compound & symmetry & method & result \\
\hline
MgAs2O6 & Pbcn & HSE & cell volume (36 atoms) 461.9 Å³; volume per atom 12.83 Å³ \\
GaB5N5As & P3m1 & r²SCAN+rVV10 & cell volume V (Z = 1) 113.6 Å³ \\